Computed values

r²SCAN+U predicts that trigonal Ba3Mn2PuO9 [P-3m1, #164] has a mean Bader charge (Ba) of 1.57 e, a mean Bader charge (Mn) of 1.93 e, a mean Bader charge (Pu) of 2.44 e and a mean Bader charge (O) of -1.23 e. DFT (r2SCAN) predicts that tetragonal WNi4Pd3 [I4/mmm, #139] has a mean Bader charge (W) of 0.94 e, a mean Bader charge (Ni) of 0.02 e and a mean Bader charge (Pd) of -0.34 e. DFT (r2SCAN) gives monoclinic Be3(AsO4)2 [C2/c, #15] a mean Bader charge (Be) of 1.77 e, a mean Bader charge (As) of 2.90 e and a mean Bader charge (O) of -1.39 e. DFT (r2SCAN) gives monoclinic Li2ZnSnO4 [Pc, #7] a mean Bader charge (Li) of 0.90 e, a mean Bader charge (Zn) of 1.28 e, a mean Bader charge (Sn) of 2.36 e and a mean Bader charge (O) of -1.36 e. DFT (r2SCAN) predicts that orthorhombic MgZr3C [Cmcm, #63] has a mean Bader charge (Mg) of 0.79 e, a mean Bader charge (Zr) of 0.58 e and a mean Bader charge (C) of -2.53 e. DFT (r2SCAN) predicts that hexagonal Y3Mg3Ir2Cu [P-62m, #189] has a mean Bader charge (Y) of 1.60 e, a mean Bader charge (Mg) of 1.38 e, a mean Bader charge (Ir) of -3.01 e and a mean Bader charge (Cu) of -2.93 e. DFT (r2SCAN) predicts that tetragonal SrPdSn3 [I4mm, #107] has a mean Bader charge (Sr) of 1.42 e, a mean Bader charge (Pd) of -0.94 e and a mean Bader charge (Sn) of -0.16 e. DFT (r2SCAN) predicts that orthorhombic MgZr5Ru6 [Immm, #71] has a mean Bader charge (Mg) of 1.58 e, a mean Bader charge (Zr) of 1.55 e and a mean Bader charge (Ru) of -1.55 e. DFT (r2SCAN) predicts that Ca3MnGa3Ge2 [P-62m] has a mean Bader charge (Ca) of 1.33 e, a mean Bader charge (Mn) of 0.00 e, a mean Bader charge (Ga) of -0.45 e and a mean Bader charge (Ge) of -1.33 e. DFT (r2SCAN) predicts that SrCu6Si2 [P4/mmm] has a mean Bader charge (Sr) of 1.35 e, a mean Bader charge (Cu) of -0.10 e and a mean Bader charge (Si) of -0.36 e. DFT (r2SCAN) predicts that cubic Sc2NiPd [Fm-3m, #225] has a mean Bader charge (Sc) of 1.55 e, a mean Bader charge (Ni) of -1.34 e and a mean Bader charge (Pd) of -1.75 e. r²SCAN+rVV10 predicts that RbNa2SbBr6 [R3] has a mean Bader charge (Rb) of 0.86 e, a mean Bader charge (Na) of 0.87 e, a mean Bader charge (Sb) of 1.45 e and a mean Bader charge (Br) of -0.68 e. DFT (r2SCAN) predicts that orthorhombic BaY3Ru [Pmma, #51] has a mean Bader charge (Ba) of 0.63 e, a mean Bader charge (Y) of 0.69 e and a mean Bader charge (Ru) of -2.68 e. DFT (r2SCAN) predicts that orthorhombic SrPd3Si2 [Imma, #74] has a mean Bader charge (Sr) of 1.40 e, a mean Bader charge (Pd) of -0.69 e and a mean Bader charge (Si) of 0.34 e. r²SCAN+rVV10 gives orthorhombic Cs5GeAs3 [Pnma, #62] a mean Bader charge (Cs) of 0.69 e, a mean Bader charge (Ge) of 0.20 e and a mean Bader charge (As) of -1.22 e. r²SCAN+rVV10 gives hexagonal Fr3TeSe [P-6, #174] a mean Bader charge (Fr) of 0.74 e, a mean Bader charge (Te) of -1.44 e and a mean Bader charge (Se) of -0.77 e.